Computed values

According to r2SCAN+rVV10 with HSE06 band edges, Cu on Zn's site in AgCuZnSiTe4 (I-4) (in the growth that favours it most) has a defect formation energy E^f for a mid-gap Fermi level of -0.14 eV.
According to r2SCAN+rVV10 with HSE06 band edges, Ag vacancy in Ag2MgSiTe4 (I-42m) (in the growth that favours it most) has a defect formation energy E^f for a mid-gap Fermi level of -0.04 eV.